Simulation summary

| crystal | space group | system | method | remark | maximum zone-center phonon frequency (no LO-TO splitting) [cm^-1] |
|---|---|---|---|---|---|
| ordered Sn₀.₂₅Si₀.₇₅ | P3m1, no. 156 | -1% uniaxial strain along [0001] | DFT (r2SCAN) | without LO-TO splitting | 475 |